Calculated properties

Al4InRhSc [#123] | r2SCAN | E_above_hull: 30 meV atom⁻¹ | E_coh per atom: 4.38 eV/atom | electronic DOS g(E_F): 0.28 per eV per atom | γ_band: 4.69 mJ/(mol K²) | density ρ: 4.95 g cm⁻³
Pd2Se3Ta [#11] | r2SCAN+rVV10 | E_above_hull: 101 meV atom⁻¹ | E_coh per atom: 4.78 eV/atom | electronic DOS g(E_F): 0.42 per eV per atom | γ_band: 5.88 mJ/(mol K²) | density ρ: 8.32 g cm⁻³ | formation energy E_f calculated with spin–orbit coupling (SOC): -0.552 eV/atom
Li2O [#136], element: O | harmonic phonons in HSE06 (as a correction to r2SCAN's) | high-to-low edge ratio of the lowest-lying vibrational band gap with the HSE06 hybrid functional (1 for a gapless spectrum): 1 | HSE06 zero-point energy: 80.0 meV atom⁻¹ | HSE06 vibrational entropy S_vib at 298 K: 40.2 J/(mol K) | heat capacity at 298 K in the harmonic approximation (HSE06): 52.2 J/(mol K) | centroid of the O partial phonon DOS (HSE06): 382 cm^-1 | O mean force constant ⟨F⟩ from HSE06: 161 N/m [measured: Li2O (Fm-3m): standard entropy 37.57 J/(mol K) (298 K), heat capacity 54.1 J/(mol K) (298 K)]
ordered Mg0.5Zn0.5O [#156] | r2SCAN | vibrational entropy S_vib at T = 50 K: 2.0 J/(mol K) | vibrational entropy S_vib at T = 100 K: 8.8 J/(mol K) | vibrational entropy S_vib at T = 200 K: 24.4 J/(mol K) | vibrational entropy S_vib at T = 298 K: 38.4 J/(mol K) | vibrational entropy S_vib at T = 600 K: 68.8 J/(mol K) | vibrational entropy S_vib at T = 1000 K: 93.2 J/(mol K)